Task: estimate the r2SCAN with independent particles and G0W0's gap, at 589 nm result for BeCd₄Se₅ in I-4, no. 82.
Answer: birefringence at 589 nm (if below the direct band gap) 0.008 and n at 589 nm (for ħω < direct Eg) 2.64